Calculations on Pt5AlSn (space group P4/mmm) with LDA yield a formation energy per atom of -0.54 eV/atom.

Calculations on orthorhombic RbAgCO3 (space group Ibca, no. 73) with r²SCAN yield a density-of-states mass of conduction electrons of 2.0 m_e, a CB effective density of states at 300 K of 7.1e+19 per cm³, a splitting between the lowest and second-lowest conduction bands of 0.46 eV, an effective mass of holes of 5.7 m_e, a hole DOS mass mdh of 8.7 m_e and a valence band effective density of states Nv at 300 K of 6.4e+20 per cm³.

Calculations on monoclinic Li2Rh2US6 (space group C2/m, no. 12) with r²SCAN yield an energy separation to the next valence band of the same spin of 0.01 eV.

Calculations on monoclinic Bi5Ir2O12 (space group C2/m, no. 12) with HSE06 yield a calculated minimum direct band gap of 0.37 eV.

Calculations on Cs3BiV2O8 (space group P-3m1) with r²SCAN (remark: has imaginary modes; without LO-TO splitting) yield a highest optical phonon frequency at Γ of 936 cm⁻¹.

With r²SCAN, we obtain for rhombohedral Rb2ZrTe3O12 (space group R-3m, no. 166) a r²SCAN bandgap excluding SOC of 2.51 eV.

With r²SCAN+rVV10, we obtain for Pd5SnSe2 (space group I4/mmm) a density of states at the Fermi level with spin-orbit coupling of 0.36 per eV per atom.

Calculations on tetragonal AuGaSe2 (space group P42/m, no. 84) with DD-r²SCANH yield a calculated widest band gap in the vicinity of the Fermi level of 3.718 eV and a calculated highest occupied to lowest unoccupied eigenvalue gap of 3.718 eV.

Calculations on La8GaSb5 (space group I-4) with r²SCAN+rVV10 yield a La 5d orbital occupancy per atom of 2.1, an occupied La 5d band center relative to the Fermi level of -1.99 eV, a La 4f orbital occupancy per atom of 0.1, an occupied La 4f band center relative to the Fermi level of -1.63 eV, a Ga 4s orbital occupancy per atom of 1.2 and an occupied Ga 4s band center relative to the Fermi level of -5.68 eV.

Calculations on orthorhombic Ca2MnIr2 (space group Immm, no. 71) with r²SCAN + SOC yield an anisotropy constant K of 5.23 MJ/m³ and a magneto-crystalline anisotropy energy E_MCA of 3.4 meV per magnetic atom.

With r²SCAN+rVV10, we obtain for triclinic SrPS4 (space group P-1, no. 2) a C24 of 4.2 GPa, a C25 of -3.1 GPa, a C26 of -9.7 GPa, a C34 of -6.0 GPa, a C35 of 9.0 GPa and a C36 of -4.7 GPa.

With r²SCAN, we obtain for monoclinic Zr2Ti2Zn (space group C2/c, no. 15) a worst-axis ρ0λ of 33.1 ×10⁻¹⁶ Ω m².

With r²SCAN+rVV10, we obtain for a rhombohedral CaGa2As2 (11-20)/orthorhombic tetraindium tritelluride (010) junction an interfacial work of separation of 0.51 J/m^2, a shortest nearest-neighbor distance across the interface of 2.67 Å and a potential step due to the interface dipole of -0.45 eV.

With r²SCAN, we obtain for Mg2Pd4Sn3 (space group C2/m) a ⟨q_Bader⟩(Mg) of 1.61 e, a ⟨q_Bader⟩(Pd) of -1.02 e and a ⟨q_Bader⟩(Sn) of 0.29 e.

Calculations on orthorhombic BaZnS2 (space group Pnma, no. 62) with QSGW with the vertex yield a vertex-corrected QSGW band gap of 3.77 eV and a minimum direct band gap from QSGW with vertex corrections of 3.77 eV.

With r²SCAN+rVV10, we obtain for P63/mmc La(0001) on R-3 ZnSnF6(01-12) a shortest nearest-neighbor distance across the interface of 2.21 Å and a potential step due to the interface dipole of -2.44 eV.

Calculations on SrRh2GeP (space group I4mm) with r²SCAN yield a Rh 4d orbital occupancy per atom of 8.3, an occupied Rh 4d band center relative to the Fermi level of -3.52 eV, a Ge 4s orbital occupancy per atom of 1.6, an occupied Ge 4s band center relative to the Fermi level of -9.12 eV, a Ge 4p orbital occupancy per atom of 3.0 and an occupied Ge 4p band center relative to the Fermi level of -3.48 eV.

With r²SCAN, we obtain for trigonal Hg8N4I3Cl (space group P-3m1, no. 164) a calculated band-gap energy of 0.97 eV.

Calculations on TiSi2C3 (space group P63mc) (+1% uniaxial strain along [0001]) with PBEsol yield a volume per atom of 11.2 Å^3/atom.

Calculations on NaCeSe4 (space group P4/nbm) with r²SCAN+rVV10 yield a formation energy per atom of -1.29 eV/atom.

With r²SCAN+U, we obtain for tetragonal Rb3Cu2F6 (space group I4/mmm, no. 139) a CIE L* of 22, a CIE a* of -3, a CIE 1976 b* coordinate of -4 and a CIELAB chroma C* of 5.

With r²SCAN, we obtain for willemite-type zinc germanate a minimum Ge–O interatomic distance of 1.75 Å and a minimum Zn–O interatomic distance of 1.94 Å.

Calculations on a hexagonal yttrium disilicide (10-10)/cubic ruthenium disulfide (100) junction with r²SCAN+rVV10 yield a shortest nearest-neighbor distance across the interface of 2.17 Å and a potential step due to the interface dipole of 0.19 eV.

With HISS, we obtain for the (10-11) surface of SrMg2As2 (space group P-3m1) (16.9 Å film) (remark: doubtful: it includes the strain energy of another functional's geometry) a specific surface energy of 0.54 J/m^2.